First-principles data

Task: estimate the BEEF-vdW result for CaZrPb$_{2}$O$_{6}$ in F-43m.
Answer: CBM effective mass 0.36 m₀

Q: What does r²SCAN+rVV10 give for Rb$_{2}$PbTeS in P2$_{1}$/m?
A: The CBM effective mass is 0.44 m₀.